Simulation summary

Q: What does PBEsol give for Mg2Au3Zn3 [Amm2, no. 38]?
A: The lowest optical phonon at the zone centre (negative if imaginary) is 53.27 cm⁻¹.

Task: estimate the MACE-MPA-0+D3(BJ) (machine-learned potential) result for CF5NS2 [P-1].
Answer: lowest optical phonon at the zone centre (negative if imaginary) 39.62 cm⁻¹

Task: estimate the PBEsol result for Y3AlO [Pm-3m, no. 221].
Answer: lowest optical phonon at the zone centre (negative if imaginary) 151.2 cm⁻¹, electron-phonon coupling constant λ 0.351 and electrons' mean free path at 300 K 6.361 nm

Q: What does HSE06 give for TiAlSe [P4/nmm, no. 129] (in the ZrAlSe lattice)?
A: The lowest optical phonon at the zone centre (negative if imaginary) is 64.15 cm⁻¹.

Q: What does r²SCAN give for CaYIr4 [F-43m, no. 216] (+3% (001) biaxial strain)?
A: The lowest optical phonon at the zone centre (negative if imaginary) is 46.45 cm⁻¹.

Task: estimate the r²SCAN result for HfRhPdAg [Pmmm].
Answer: lowest optical phonon at the zone centre (negative if imaginary) 102.5 cm⁻¹

Q: What does vdW-DF-C09 give for Ca3SeC3 [Cmmm, no. 65] (+1.5% [010] uniaxial strain)?
A: The lowest optical phonon at the zone centre (negative if imaginary) is 28.57 cm⁻¹.

Q: What does MACE-MPA-0 (machine-learned potential) give for ZnGaAlS2O2 [C2]?
A: The lowest optical phonon at the zone centre (negative if imaginary) is 89.43 cm⁻¹.

Task: estimate the PBEsol result for infinite-layer SrCuO2 [P4/mmm, no. 123] (sheared by +2.25% between the [110] and [001] axes).
Answer: lowest optical phonon at the zone centre (negative if imaginary) 145.4 cm⁻¹

Q: What does PBEsol give for MgCdZnO3 [Imm2, no. 44]?
A: The lowest optical phonon at the zone centre (negative if imaginary) is 80.51 cm⁻¹.

Q: What does SevenNet-0 (machine-learned potential) give for LaBiAl2O6 [Imm2, no. 44]?
A: The lowest optical phonon at the zone centre (negative if imaginary) is -43.63 cm⁻¹.

Task: estimate the r²SCAN result for WP2 [Cmc21] (+2% biaxial strain in the (100) plane, other dimensions held).
Answer: lowest optical phonon at the zone centre (negative if imaginary) 151.6 cm⁻¹

Q: What does PBEsol give for KCa2InI6 [R3, no. 146]?
A: The lowest optical phonon at the zone centre (negative if imaginary) is 30.27 cm⁻¹, the mean electronic relative permittivity is 4.051, the long-wavelength refractive index (mean over directions) is 2.013 and the birefringence (extraordinary less ordinary index) is -0.038.

Q: What does Stillinger-Weber (force field) give for ordered Zn0.5Hg0.5Se [P3m1, no. 156]?
A: The lowest optical phonon at the zone centre (negative if imaginary) is 34.89 cm⁻¹.

Q: What does PET-MAD-S 1.6+D3(BJ) (machine-learned potential) give for RaMgPH [P3m1, no. 156] (+1% biaxial strain in (0001), no Poisson relaxation)?
A: The lowest optical phonon at the zone centre (negative if imaginary) is 103.3 cm⁻¹.

Q: What does PET-MAD-S 1.6 (machine-learned potential) give for In3B2NP4 [R3m, no. 160]?
A: The lowest optical phonon at the zone centre (negative if imaginary) is 47.24 cm⁻¹.

Q: What does optB88-vdW give for ZrMoN [P4/nmm, no. 129]?
A: The lowest optical phonon at the zone centre (negative if imaginary) is 127.8 cm⁻¹.

Task: estimate the HSE06 result for LiSc2TaO6 [R3, no. 146].
Answer: lowest optical phonon at the zone centre (negative if imaginary) 156.7 cm⁻¹

Q: What does MACE-MPA-0 (machine-learned potential) give for Co2ZnSi2 [P4/mbm, no. 127]?
A: The lowest optical phonon at the zone centre (negative if imaginary) is 18.42 cm⁻¹.

Q: What does r²SCAN give for RbRhS2 [P-3m1]?
A: The lowest optical phonon at the zone centre (negative if imaginary) is 75.81 cm⁻¹, the mean electronic relative permittivity is 8.499 and the long-wavelength refractive index (mean over directions) is 2.915.

Q: What does rev-vdW-DF2 give for In3AlSbP3 [Pmm2]?
A: The lowest optical phonon at the zone centre (negative if imaginary) is 59.96 cm⁻¹.

Task: estimate the PBEsol result for W3V [Cmcm, no. 63].
Answer: lowest optical phonon at the zone centre (negative if imaginary) 124.6 cm⁻¹, electron-phonon coupling constant λ 0.181 and electrons' mean free path at 300 K 22.81 nm

Q: What does CHGNet 0.3.0+D3(BJ) (machine-learned potential) give for MgBe2SeS2 [Cc, no. 9] (+2.4% strain along [001], no Poisson relaxation)?
A: The lowest optical phonon at the zone centre (negative if imaginary) is 74.12 cm⁻¹.

Q: What does HSE06 give for MnPd2In [Fm-3m] (at 2.5 GPa)?
A: The lowest optical phonon at the zone centre (negative if imaginary) is 114.1 cm⁻¹.

Q: What does PET-MAD-S 1.6 (machine-learned potential) give for CuHfN2 [I4_1/amd, no. 141]?
A: The lowest optical phonon at the zone centre (negative if imaginary) is 77.24 cm⁻¹.

Task: estimate the r²SCAN result for CaLa2Au [R-3m, no. 166].
Answer: lowest optical phonon at the zone centre (negative if imaginary) 49.79 cm⁻¹

Task: estimate the HSE06 result for Ba2Sc2O5 [C2/m, no. 12].
Answer: lowest optical phonon at the zone centre (negative if imaginary) 83.01 cm⁻¹

Q: What does PBEsol give for antiperovskite Sr3SnO [Pm-3m, no. 221] (-1.2% (001) biaxial strain)?
A: The lowest optical phonon at the zone centre (negative if imaginary) is 84.14 cm⁻¹.

Q: What does PBEsol give for HfNbAg [I4mm, no. 107]?
A: The lowest optical phonon at the zone centre (negative if imaginary) is 86.17 cm⁻¹.

Q: What does rVV10 give for C8H32N4O16P4 [I-4, no. 82] (at a pressure of 2 GPa)?
A: The lowest optical phonon at the zone centre (negative if imaginary) is 56.48 cm⁻¹.

Task: estimate the HSE06 result for MnAlSi [I4/mmm, no. 139] (in the MnGaSi lattice).
Answer: lowest optical phonon at the zone centre (negative if imaginary) 131.0 cm⁻¹

Task: estimate the r²SCAN result for IrCuAl2 [P-6m2, no. 187] (in the NiCuAl2 lattice).
Answer: lowest optical phonon at the zone centre (negative if imaginary) 95.16 cm⁻¹, resistivity from phonons at 300 K (in the basal plane) 16.50 μΩ cm, resistivity from phonons at 300 K (along c) 7.952 μΩ cm, electron-phonon coupling constant λ 0.527 and electrons' mean free path at 300 K 7.715 nm